Calculated properties

Crystal, Symmetry, Functional, Result
Sr3TeSe2, No. 164, r2SCAN+rVV10, volume of the unit cell 195.1 Å³; number of atoms in the cell 6
BaPtAs, No. 109, r2SCAN+rVV10, volume of the unit cell 301.0 Å³; number of formula units Z 4
Sc4GaSeS2, No. 10, r2SCAN meta-GGA, volume of the unit cell 153.7 Å³; number of formula units Z 1; volume per atom 19.21 Å³
Li2AuIn, F-43m, PET-OMAD-S (machine-learned potential), volume of the unit cell 266.4 Å³; number of atoms in the cell 16
TaAl, No. 166, PET-OMat-S (machine-learned potential), "volume of the unit cell (hexagonal axes, Z = 3) 104.4 Å³"
Pb2BiTaO6, No. 148, r2SCAN meta-GGA, volume of the unit cell (hexagonal axes) 453.4 Å³; number of atoms in the cell 30; volume per atom 15.11 Å³
Zn3TeSe2, No. 156, r2SCAN meta-GGA, volume of the unit cell 295.9 Å³; number of formula units Z 2
SrAuSb, No. 194, PET-OMAD-S (machine-learned potential), volume of the unit cell 163.4 Å³; number of formula units Z 2
Ba2BiScO6, No. 225, GGA-PBE, volume of the unit cell 605.2 Å³; number of formula units Z 4
Mg2Pd5Sb2, No. 123, r2SCAN meta-GGA, volume of the unit cell (9 atoms) 167.6 Å³; volume per atom 18.62 Å³
Ti4Re, No. 87, GGA-PBE, volume of the unit cell (Z = 2) 165.8 Å³
LiB3N, No. 164, r2SCAN meta-GGA, volume of the unit cell (10 atoms) 78.90 Å³; volume per atom 7.890 Å³
PbSnV2O8, No. 12, r2SCAN meta-GGA, volume of the unit cell 362.9 Å³; number of formula units Z 2; volume per atom 15.12 Å³
CuBiO2, P4mm, GGA-PBEsol, volume of the unit cell 55.91 Å³; number of formula units Z 1
FeCoPd2, No. 225, EAM (force field), volume of the unit cell 209.6 Å³; number of atoms in the cell 16
DyMnAl, No. 74, r2SCAN meta-GGA, volume of the unit cell (Z = 4) 238.2 Å³